First-principles data

Q: What does HSE06+TS give for 1T-IrTe2 (scheme: MBD-FI, parts: layers)?
A: The interlayer binding energy at the HSE06+TS level is 54.9 meV/Å^2.